Computed values

1. Al2Zr2S2F7 in I4/mmm: r²SCAN unit cell volume 360.9 Å³, number of atoms in the cell 26, volume per atom 13.88 Å³
2. K2Ca(CO3)2 in R-3m: revPBE unit cell volume (hexagonal axes) 508.5 Å³, number of atoms in the cell 33